First-principles data

GGA-PBEsol predicts that cubic Nb2MoRh (#225) has an electronic density of states near the Fermi level (within about 0.2 eV) of 1.057 states/eV per atom, a ⟨vF⟩ of 3.497 10⁵ m/s, an arithmetic mean of the Voigt and Reuss shear moduli of 83.91 GPa, a Hill Young's modulus EH of 225.1 GPa, an elastic tensor component C11 of 346.5 GPa and an elastic tensor component C12 of 181.4 GPa.